First-principles data

Ga<sub>5</sub>BN<sub>4</sub>As<sub>2</sub> (P3m1, trigonal) was studied in PET-OMAD-S (machine-learned potential), where its conventional cell volume (12 atoms) equals 160.2 Å³ and its volume per atom equals 13.35 Å³.
ScGa<sub>2</sub>AlO<sub>6</sub> (Cm, monoclinic) was studied in PBE, where its volume of the conventional unit cell (20 atoms) equals 213.9 Å³ and its volume per atom equals 10.69 Å³.
SrPdP (Amm2) was studied in r2SCAN+SOC, where its volume of the conventional unit cell equals 132.2 Å³, its number of formula units Z equals 2 and its volume per atom equals 22.03 Å³.
Within r2SCAN+rVV10, rock-salt InAs is found to have a cell volume (8 atoms) of 181.7 Å³.
SrCa2As2P (Amm2) was studied in r2SCAN, where its unit cell volume equals 650.2 Å³ and its number of formula units Z equals 4.
Within r2SCAN, V<sub>2</sub>ClF<sub>3</sub> (R-3m, rhombohedral) is found to have a unit-cell volume (hexagonal axes, 36 atoms) of 585.7 Å³.
GdZnGa (P6<sub>3</sub>/mmc, hexagonal) was studied in r2SCAN, where its unit-cell volume equals 122.6 Å³, its number of formula units Z equals 2 and its volume per atom equals 20.44 Å³.
Within PBEsol, HfPdAu<sub>2</sub> (Pmmn, orthorhombic) is found to have a unit cell volume (Z = 2) of 134.7 Å³.